1. vertical MoTe₂/WSe₂ heterostructure of monolayers: HSE06 with r2SCAN's spin-orbit shift calculated Eg(WSe₂) 1.72 eV, calculated Eg(MoTe₂) 1.37 eV
2. BiBrTe on SnS2: HSE06 with r2SCAN's spin-orbit shift calculated Eg(SnS₂) 2.46 eV
3. vertical MoSe₂/GeH heterostructure of monolayers: HSE06 with r2SCAN's spin-orbit shift calculated Eg(GeH) 1.952 eV, calculated Eg(MoSe₂) 1.795 eV
4. vertical PtTe₂/PtSe₂ heterostructure of monolayers: HSE06 with r2SCAN's spin-orbit shift calculated Eg(PtSe₂) 1.74 eV, calculated Eg(PtTe₂) 0.646 eV
5. vertical Ca(OH)₂/arsenene heterostructure of monolayers: HSE06 with r2SCAN's spin-orbit shift calculated Eg(arsenene) 2.12 eV, calculated Eg(Ca(OH)₂) 5.13 eV
6. vertical Bi₂Te₃/phosphorene heterostructure of monolayers: HSE06 with r2SCAN's spin-orbit shift calculated Eg(phosphorene) 1.55 eV
7. In2Se3-tet on HgI2: HSE06 with r2SCAN's spin-orbit shift calculated Eg(HgI₂) 2.56 eV, calculated Eg(In₂Se₃-tet) 1.50 eV
8. vertical Mo₀.₂₅W₀.₇₅Te₂/WSe₂ heterostructure of monolayers: HSE06 with r2SCAN's spin-orbit shift calculated Eg(WSe₂) 1.72 eV, calculated Eg(Mo₀.₂₅W₀.₇₅Te₂) 1.22 eV
9. vertical SnS₂/WS₂ heterostructure of monolayers: HSE06 with r2SCAN's spin-orbit shift calculated Eg(WS₂) 2.044 eV, calculated Eg(SnS₂) 2.457 eV
10. vertical SnS₂/InSe heterostructure of monolayers: HSE06 with r2SCAN's spin-orbit shift calculated Eg(InSe) 2.39 eV, calculated Eg(SnS₂) 2.46 eV
11. vertical GaS/Mo₀.₇₅W₀.₂₅S₂ heterostructure of monolayers: HSE06 with r2SCAN's spin-orbit shift calculated Eg(Mo₀.₇₅W₀.₂₅S₂) 2.064 eV, calculated Eg(GaS) 3.297 eV
12. BN on ZrNCl: HSE06 with r2SCAN's spin-orbit shift calculated Eg(ZrNCl) 2.88 eV, calculated Eg(BN) 5.65 eV
13. InOBr on SnS2: HSE06 with r2SCAN's spin-orbit shift calculated Eg(SnS₂) 2.46 eV, calculated Eg(InOBr) 3.65 eV
14. BiTeI on ZrSSe: HSE06 with r2SCAN's spin-orbit shift calculated Eg(ZrSSe) 1.38 eV, calculated Eg(BiTeI) 1.17 eV
15. vertical WSeS/WSe₂ heterostructure of monolayers: HSE06 with r2SCAN's spin-orbit shift calculated Eg(WSe₂) 1.72 eV, calculated Eg(WSeS) 1.90 eV
16. vertical Bi₂Se₃/In2Se3-oct heterostructure of monolayers: HSE06 with r2SCAN's spin-orbit shift calculated Eg(In₂Se₃-oct) 1.50 eV
17. vertical BiOBr/WSi₂N₄ heterostructure of monolayers: HSE06 with r2SCAN's spin-orbit shift calculated Eg(WSi₂N₄) 2.73 eV, calculated Eg(BiOBr) 3.08 eV
18. vertical GeH/ZrNCl heterostructure of monolayers: HSE06 with r2SCAN's spin-orbit shift calculated Eg(ZrNCl) 2.88 eV, calculated Eg(GeH) 1.95 eV
19. HfSSe on ZrS2: HSE06 with r2SCAN's spin-orbit shift calculated Eg(ZrS₂) 1.981 eV, calculated Eg(HfSSe) 1.411 eV